Computed values

As2 Au1 Ba2 Li1 (space group P-6m2) / SevenNet-0 (machine-learned potential) / Hill-averaged shear modulus GH 19.13 GPa / Young's modulus (Voigt–Reuss–Hill average) 49.80 GPa / C11 77.91 GPa / C12 37.64 GPa / C13 25.25 GPa / C33 55.02 GPa
C2A (Ca2Al2O5) (space group Ima2), (411) facet / r2SCAN (remark: may be polar) / E_surf 1.7 J m⁻²
Mg3ZnO4 (space group Pm-3m), at 5 GPa / r2SCAN / directionally averaged lattice thermal conductivity κL at 300 K 33.75 W/mK / orientation-averaged phonon thermal conductivity at 300 K for isotopically pure material 35.59 W/mK
Al2 Ba1 S2 Se2 (space group Cccm), at 300 K / r2SCAN+rVV10 / median group velocity of heat-carrying phonons along the direction of lowest thermal conductivity 1.6 km/s / median τ of heat-carrying phonons along the direction of lowest κ 17 ps
Ta2NbSi6 (space group C222) / PBEsol / formation energy -0.6 eV atom⁻¹
AuSn (space group Pnma) / PBEsol + SOC / TCR at 300 K 0.34 % per K / specific electrical resistance at 77 K 4.0 uOhm cm / 8 nm wire resistivity at 300 K along the best of three axes 24 uOhm cm / 300 K current-weighted mean free path of conduction electrons 6.0 nm / Drude momentum relaxation time at 300 K 5.5 fs / electronic thermal conductivity κe at 300 K estimated using the Wiedemann-Franz law 41 W/mK
Ag1 Bi1 Cr2 O8 (space group I-4) / r2SCAN / VB1–VB2 splitting 0.08 eV
Ge1 Hg1 I4 (space group C2/m) / r2SCAN+rVV10 / effective mass of electrons at an angle of 6° to the crystallographic c axis 0.36 m_e / electron effective mass along b 0.52 m_e / electron effective mass at 6° from the normal to the bc plane 0.73 m_e
ScNb3Ru4 (space group Pmmm) / r2SCAN / bare intraband plasma frequency ħω_p 4.46 eV / minimum unscreened ħω_p over polarizations 3.35 eV / ħω of the lowest plasmon 10.41 eV / fraction of incident sunlight absorbed by an opaque specimen 41 % / daylight transmittance of a 10 nm film 13 % / width of the energy range where the principal components of Re ε differ in sign 0.00 eV
Br4 Cr1 Li1 (space group P2/m) / r2SCAN+U+rVV10 / density-of-states mass md* for holes 3.8 m_e / effective density of states at the valence band edge at 300 K 1.9e+20 per cm³ / spacing between the uppermost valence band and the next one of like spin 0.08 eV
As1 In1 Se3 (space group C2/m) / HSE06 + SOC / undoped electrical conductivity over relaxation time along the best-conducting direction at 600 K 0.0076 ×10¹⁸ per Ω m s / undoped electrical conductivity over relaxation time along the best-conducting direction at 900 K 0.20 ×10¹⁸ per Ω m s / undoped σ/τ along the second-best conducting axis at 600 K 0.0016 ×10¹⁸ per Ω m s / undoped σ/τ along the second-best conducting axis at 900 K 0.038 ×10¹⁸ per Ω m s
Sr2BiIrO6 (space group R-3) / r2SCAN shifted to the HSE06 gap / ordinary index no at 589 nm (E ⊥ c) 1.44 / refractive index along the c axis at 589 nm 2.55
CaNbO3 (space group Pnma) / r2SCAN / G 82 GPa / modulus of elasticity 214 GPa
HoNi2B2C (space group I4/mmm) / r2SCAN / G 82.4 GPa / modulus of elasticity 217 GPa / Poisson's ratio ν 0.32 / density ρ 8.23 g/cm³ / bulk modulus under hydrostatic loading 199 GPa / universal anisotropic index 0.46 [experiment: bulk modulus 199 GPa (298 K, compression under pressure)]
O8 Sn1 V3 (space group P1) / HSE06 / magnitude of the largest V magnetic moment within atomic spheres 0.81 μB
a-Mo-W (49 at.% W, balance Mo) / r2SCAN (remark: a learned potential made the glass; some cells are partly ordered) / density ρ 14.2 g/cm³
Cs2 Ir7 Ru1 Te16 (space group Pm), (10-1) facet, slab: large / learned potential, on a structure that it relaxed and DFT didn't / MLIP adsorption energy of OH at the MLIP-relaxed geometry, without DFT relaxation 0.19 eV / MLIP adsorption energy of OOH at the MLIP-relaxed geometry, without DFT relaxation 3.55 eV / OH adsorption energy minus OOH adsorption energy from a machine learning potential on its own optimised structure without DFT reoptimisation -3.36 eV
InAlAs (6.25% In)/InAlP (50% In) heterostructure on GaAs(110) / HSE06 + SOC / valence band step from In0.5Al0.5P to In0.0625Al0.9375As 0.279 eV / theoretical band gap Eg of In0.0625Al0.9375As 1.897 eV / theoretical band gap Eg of In0.5Al0.5P 2.168 eV
As3 Fe2 Sb1 (space group Pm) / r2SCAN / logarithmic derivative of the magnetic moment with respect to volume 2.69 / bulk modulus under hydrostatic loading 92.7 GPa
In3 Na3 S8 Sn1 (space group R-3m) / r2SCAN / formation energy -1.0 eV atom⁻¹
HfCuSi2 (space group P4/nmm) / SevenNet-l3i5 (machine-learned potential) / bulk modulus B0 144 GPa
Cs2 Po2 Se3 (space group C2/m) / r2SCAN+rVV10 / nearest-neighbour bond length d(Po–Se) 2.84 Å / nearest-neighbour bond length d(Cs–Se) 3.61 Å
InP(111)B/hexagonal CdS(0001)A interface / r2SCAN+rVV10 with HSE06 band edges / valence band step from CdS to InP 0.618 eV / conduction band step from CdS to InP -0.192 eV [experiment: the interface of InP with CdS: valence band offset 0.77 eV (in size, (100) face, crystalline CdS on InP(100), photoemission), conduction band offset 0.3 eV (in size, (100) face, crystalline CdS on InP(100), photoemission)]
Mo3 Se6 Te2 W1 (space group P3m1) / r2SCAN+rVV10 shifted to the HSE06 gap / ordinary index no at 589 nm (E ⊥ c) 4.69 / refractive index along the c axis at 589 nm 3.63
Al4 La2 Mg1 Pt3 (space group P-4m2) / r2SCAN / bare plasma frequency ωpl 3.99 eV / vF,rms 4.39 ×10⁵ m/s / product of resistivity and mean free path 14.7 ×10⁻¹⁶ Ω m² / lowest Drude plasma frequency 2.21 eV / ħω_p (max) 4.63 eV / electrical resistivity times electron mean free path (ρ·λ) for transport along the best axis 11.0 ×10⁻¹⁶ Ω m²
NaZnPSe4 (space group I-4) / r2SCAN+rVV10 / VB1–VB2 splitting 0.17 eV
Cu1 Nd2 Rb1 S4 (space group Cmcm) / r2SCAN / number of 4p electrons per rubidium atom in filled states 6.0 / centroid of the occupied Rb 4p PDOS (E_VBM = 0) -10.63 eV / number of 5d electrons per neodymium atom in filled states 1.8 / number of 3d electrons per copper atom in filled states 9.7 / centroid of the occupied Cu 3d PDOS (E_VBM = 0) -1.62 eV / number of 3p electrons per sulfur atom in filled states 4.9
hafnium(IV) silicate (HfSiO4) (space group I41/amd), Y_{Hf}–Al_{Si} center / HSE06 (remark: shallow levels aren't counted) / min. stable charge state -2 e
SrPd2(100) on a TiO2(112) (I41/amd) substrate / r2SCAN+rVV10 (remark: this method failed a lab check: work of separation) / work of separation W_sep 1.33 J m⁻²
LiCu6In (space group P-6m2) / PET-OMAD-S (machine-learned potential) / lowest optical-branch frequency at the BZ center (negative for an imaginary mode) 90.65 cm-1
Al1 Gd3 O1 (space group Pm-3m) / r2SCAN / D(EF) 0.36 per eV per atom
Co5Rh6Al5 (space group Pmma) / PBEsol / G 113 GPa / modulus of elasticity 289 GPa